* W5Hf3Se10Cl6F6 [Amm2]: r2SCAN+rVV10 net magnetic moment 0.00 μB per formula unit
* MnCaGe2O7 [Ama2]: r²SCAN (remark: another spin order may be lower) net magnetic moment 3.00 μB per formula unit